r²SCAN+rVV10 shifted to the HSE06 gap predicts that NaTlSr2Br6 in R3 has an onset of direct absorption at 1 per μm of 4.91 eV, a calculated onset above band gap of 0.03 eV, an onset of direct absorption at 10 per μm of 5.35 eV, a direct absorption at 589 nm of 0.00 per μm and an efficiency of an ideal solar cell 0.5 μm thick by direct absorption of 0.0 %.
r²SCAN+rVV10 shifted to the HSE06 gap gives PuSO7Te in P21/c, monoclinic an onset of direct absorption at 1 per μm of 3.18 eV, a calculated onset above band gap of 0.07 eV, an onset of direct absorption at 10 per μm of 4.61 eV, a direct absorption at 589 nm of 0.00 per μm and an efficiency of an ideal solar cell 0.5 μm thick by direct absorption of 2.9 %.
r²SCAN shifted to the HSE06 gap predicts that molybdic anhydride in Cmcm, orthorhombic has an onset of direct absorption at 1 per μm of 3.66 eV, a calculated onset above band gap of 0.90 eV, an onset of direct absorption at 10 per μm of 3.84 eV, a direct absorption at 589 nm of 0.00 per μm and an efficiency of an ideal solar cell 0.5 μm thick by direct absorption of 1.0 %.
r²SCAN shifted to the HSE06 gap gives Cu2UO10As2 in C2/m, monoclinic an onset of direct absorption at 1 per μm of 4.10 eV, a calculated onset above band gap of 0.06 eV, an onset of direct absorption at 10 per μm of 4.36 eV, a direct absorption at 589 nm of 0.00 per μm and an efficiency of an ideal solar cell 0.5 μm thick by direct absorption of 0.0 %.
r²SCAN shifted to the HSE06 gap predicts that Cs2Np3O14Se2 in P-1, triclinic has an onset of direct absorption at 1 per μm of 3.75 eV, a calculated onset above band gap of 0.33 eV, an onset of direct absorption at 10 per μm of 4.57 eV, a direct absorption at 589 nm of 0.00 per μm and an efficiency of an ideal solar cell 0.5 μm thick by direct absorption of 0.8 %.
r²SCAN+rVV10 shifted to the HSE06 gap predicts that CaAgRb2Cl5 in Cmc21, orthorhombic has an onset of direct absorption at 1 per μm of 4.75 eV, a calculated onset above band gap of 0.13 eV, an onset of direct absorption at 10 per μm of 6.68 eV, a direct absorption at 589 nm of 0.00 per μm and an efficiency of an ideal solar cell 0.5 μm thick by direct absorption of 0.0 %.
r²SCAN+U shifted to the HSE06 gap predicts that CeB2O4F in Pbca, orthorhombic has an onset of direct absorption at 1 per μm of 6.83 eV, a calculated onset above band gap of 2.17 eV, an onset of direct absorption at 10 per μm of 7.86 eV, a direct absorption at 589 nm of 0.00 per μm and an efficiency of an ideal solar cell 0.5 μm thick by direct absorption of 0.0 %.
r²SCAN shifted to the HSE06 gap + SOC gives BiSnF5 in Cm an onset of direct absorption at 1 per μm of 3.67 eV, a calculated onset above band gap of 0.15 eV, an onset of direct absorption at 10 per μm of 4.93 eV, a direct absorption at 589 nm of 0.00 per μm and an efficiency of an ideal solar cell 0.5 μm thick by direct absorption of 0.6 %.
r²SCAN+U+rVV10 shifted to the HSE06 gap predicts that FeCdKCl5 in C2/c, monoclinic has an onset of direct absorption at 1 per μm of 3.81 eV, a calculated onset above band gap of 0.24 eV, an onset of direct absorption at 10 per μm of 5.22 eV, a direct absorption at 589 nm of 0.00 per μm and an efficiency of an ideal solar cell 0.5 μm thick by direct absorption of 0.3 %.
r²SCAN+rVV10 shifted to the HSE06 gap predicts that C14H28N2O12Zn in P-1 has an onset of direct absorption at 1 per μm of 4.43 eV, a calculated onset above band gap of 0.23 eV, an onset of direct absorption at 10 per μm of 5.03 eV, a direct absorption at 589 nm of 0.00 per μm and an efficiency of an ideal solar cell 0.5 μm thick by direct absorption of 0.0 %.
r²SCAN shifted to the HSE06 gap predicts that NaBiCu2O4 in P4/nmm has an onset of direct absorption at 1 per μm of 2.87 eV, a calculated onset above band gap of 0.17 eV, an onset of direct absorption at 10 per μm of 2.87 eV, a direct absorption at 589 nm of 0.00 per μm and an efficiency of an ideal solar cell 0.5 μm thick by direct absorption of 5.7 %.
r²SCAN+U shifted to the HSE06 gap gives cobalt(III) phosphate in Pca21, orthorhombic an onset of direct absorption at 1 per μm of 3.05 eV, a calculated onset above band gap of 0.02 eV, an onset of direct absorption at 10 per μm of 3.15 eV, a direct absorption at 589 nm of 0.00 per μm and an efficiency of an ideal solar cell 0.5 μm thick by direct absorption of 4.0 %.
r²SCAN shifted to the HSE06 gap gives β-BaHfP2O8 an onset of direct absorption at 1 per μm of 6.38 eV, a calculated onset above band gap of 0.12 eV, an onset of direct absorption at 10 per μm of 7.02 eV, a direct absorption at 589 nm of 0.00 per μm and an efficiency of an ideal solar cell 0.5 μm thick by direct absorption of 0.0 %.
r²SCAN+U+rVV10 shifted to the HSE06 gap gives CrN3H9Br3 in P-1, triclinic an onset of direct absorption at 1 per μm of 3.60 eV, a calculated onset above band gap of 0.15 eV, an onset of direct absorption at 10 per μm of 4.01 eV, a direct absorption at 589 nm of 0.00 per μm and an efficiency of an ideal solar cell 0.5 μm thick by direct absorption of 0.7 %.
r²SCAN+U shifted to the HSE06 gap predicts that Mn2SrRaO6 in P63/mmc, hexagonal has an onset of direct absorption at 1 per μm of 3.59 eV, a calculated onset above band gap of 0.11 eV, an onset of direct absorption at 10 per μm of 3.83 eV, a direct absorption at 589 nm of 0.00 per μm and an efficiency of an ideal solar cell 0.5 μm thick by direct absorption of 1.0 %.
r²SCAN+U shifted to the HSE06 gap gives MnFe3P4O16 in Pm, monoclinic an onset of direct absorption at 1 per μm of 2.90 eV, a calculated onset above band gap of 0.00 eV, an onset of direct absorption at 10 per μm of 4.19 eV, a direct absorption at 589 nm of 0.00 per μm and an efficiency of an ideal solar cell 0.5 μm thick by direct absorption of 4.8 %.